Calculated properties

Crystal, Space group, Method, Shortest distance from Te to its first shell of neighbours [Å], Longest distance from Te to its first shell of neighbours [Å]
Cs4Li3AgTi2Te8, C2, DFT-r2SCAN, 2.619, 2.815